{"formula": "YInN2", "sg": "P3m1", "xc": "DFT (PBEsol)", "unit cell volume [Å³]": 67.16, "number of atoms in the cell": 4}
{"formula": "monoclinic K2P4O11", "sg": "C2", "xc": "r2SCAN meta-GGA", "cell volume V (Z = 2) [Å³]": 518.2, "volume per atom [Å³]": 15.24}
{"formula": "rock-salt CsH", "sg": "Fm-3m", "xc": "r2SCAN meta-GGA", "unit cell volume [Å³]": 260.2, "number of formula units Z": 4}
{"formula": "rhombohedral Ag6TeO6", "sg": "R-3", "xc": "r2SCAN meta-GGA", "cell volume V (hexagonal axes, 39 atoms) [Å³]": 557.3, "volume per atom [Å³]": 14.29}
{"formula": "rhombohedral Be12CON6", "sg": "R-3", "xc": "r2SCAN meta-GGA", "volume of the unit cell (hexagonal axes) [Å³]": 823.2, "number of atoms in the cell": 120}
{"formula": "tetragonal La8GeP5", "sg": "I-4", "xc": "r2SCAN meta-GGA", "unit cell volume [Å³]": 750.1, "number of atoms in the cell": 28}
{"formula": "orthorhombic K2S3", "sg": "Cmc2_1", "xc": "r2SCAN+rVV10", "unit cell volume (20 atoms) [Å³]": 526.8}
{"formula": "ScHfRuFe", "sg": "F-43m", "xc": "r2SCAN meta-GGA", "unit cell volume [Å³]": 252.9, "number of formula units Z": 4, "volume per atom [Å³]": 15.81}
{"formula": "wurtzite HgTe", "sg": "P6_3mc", "xc": "DFT (PBEsol)", "unit cell volume (4 atoms) [Å³]": 138.0}
{"formula": "La5Sb3", "sg": "P63/mcm", "xc": "SevenNet-0 (machine-learned potential)", "cell volume [Å³]": 528.8, "number of formula units Z": 2}
{"formula": "GeSi4", "sg": "C2", "xc": "DFT (PBEsol)", "cell volume V [Å³]": 410.3, "number of atoms in the cell": 20}
{"formula": "Pd2Ga", "sg": "Pnma", "xc": "MACE-MPA-0 (a learned potential that was trained on PBE), at its own relaxed structure and not DFT's", "unit cell volume [Å³]": 180.4, "number of atoms in the cell": 12}
{"formula": "monoclinic BaCaAg4S4", "sg": "C2/m", "xc": "r2SCAN meta-GGA", "unit-cell volume [Å³]": 450.7, "number of atoms in the cell": 20}
{"formula": "Pt2NiAgAl8", "sg": "P2/m", "xc": "MACE-MPA-0 (machine-learned potential)", "conventional cell volume (12 atoms) [Å³]": 177.7, "volume per atom [Å³]": 14.81}
{"formula": "monoclinic BaSr3Cd4Sb4Br4", "sg": "Pm", "xc": "DFT (PBEsol)", "unit cell volume [Å³]": 510.2, "number of formula units Z": 1}
{"formula": "tetragonal Pd2CuSn", "sg": "P4/mmm", "xc": "HSE06 hybrid DFT", "unit-cell volume (4 atoms) [Å³]": 61.80}